Simulation summary

Crystal	Space group	System	Theory	Input longitudinal modulus for the AMSET calculation [GPa]
olivine-type beryllium aluminium oxide	-	temperature: 300, bands: hse06, carriers: holes, doping: 19	strained cells' stresses (r2SCAN)	454
SiHI	P21/m	temperature: 300, carriers: holes, doping: 19	strained cells' stresses (r2SCAN+D4)	21